| formula | space group | theory | result |
|---|---|---|---|
| C4H7CdIN2OS2 | P21/c | r2SCAN+rVV10 | unit cell volume (Z = 4) 993.6 Å³ |
| Ta2Ir5RuC4 | I4/mmm | GGA-PBEsol | conventional cell volume 277.3 Å³; number of formula units Z 2; volume per atom 11.56 Å³ |
| Ga1 Hf1 Ni2 | Fm-3m | HSE | unit cell volume 220.5 Å³; number of formula units Z 4 |
| Sr2AuAl | Amm2 | MACE-MPA-0 (machine-learned potential) | unit cell volume 255.0 Å³; number of formula units Z 2 |